First-principles data

rhombohedral SiTe (space group R-3m)
functional: r2SCAN+rVV10
energy barrier for interlayer sliding: 1.76 meV Å⁻²
barrier height for layer gliding (at the higher-barrier gap where there are two): 68.71 meV Å⁻²

orthorhombic Y3C (space group Immm)
functional: rev-vdW-DF2
energy barrier for interlayer sliding: 13.82 meV Å⁻²
barrier height for layer gliding (at the higher-barrier gap where there are two): 13.82 meV Å⁻²